Computed values

formula & symmetry & system & functional & remark & formation energy [eV/atom] \\
\hline
KBaPd6 & P-6m2 & - & r²SCAN & - & -0.3 \\
Zr5BN4 & I4/m & - & SCAN+rVV10 & doubtful: it includes the strain energy of another functional's geometry & -1.8 \\
NiCu3Al4 & Cmmm & - & vdW-DF2 & doubtful: it includes the strain energy of another functional's geometry & -0.2 \\
CsMnI3 & Pm-3m & - & HSE06 & - & -1.3 \\
CaYSe2 & P4/mmm & - & PBEsol & - & -1.9 \\
La6Mg23Sb & Fm-3m & - & r²SCAN & - & -0.2 \\
Th2Ni17-type Lu2Fe17 & - & - & r²SCAN & - & 0.0 \\
Hf & Im-3m & - & r²SCAN & - & 0.2 \\
Ag4SiGeS6 & Cm & - & PET-OMat-S (machine-learned potential) & - & -0.3 \\
Ca3Pd4Zn2 & C2/m & - & r²SCAN & - & -0.7 \\
PbCu2FeSe4 & I-42m & - & r²SCAN & - & -0.3 \\
V0.5Lu0.5B2 & P6/mmm & random alloy & r²SCAN & - & -0.7 \\